Computed values

When VCoOsZn (P4/nmm) is calculated with r2SCAN, the cell volume (Z = 2) is 101.0 Å³.
We ran MACE-MPA-0 (machine-learned potential) on UAsSe (P4/nmm) and found that its unit cell volume (6 atoms) is 131.0 Å³.
We ran r2SCAN+rVV10 on RaAg2SnSe4 (I222) and found that its unit cell volume (Z = 2) is 460.6 Å³.
We ran r2SCAN on chalcopyrite AgInS2 and found that its volume of the conventional unit cell is 393.9 Å³ and its number of formula units Z is 4.
When Sc2GaTiO6 (Pbcm) is calculated with r2SCAN+U, the conventional cell volume (40 atoms) is 431.2 Å³.
We ran PET-OMat-S (machine-learned potential) on Co2Rh (I4/mcm) and found that its conventional cell volume (Z = 4) is 159.5 Å³.
When 1T-TaTe2 (P-3m1) is calculated with vdW-DF-C09, the unit-cell volume (Z = 1) is 79.11 Å³.
When LiCaP (P6_3/mmc) is calculated with r2SCANh, the unit-cell volume is 115.4 Å³ and the number of atoms in the cell is 6.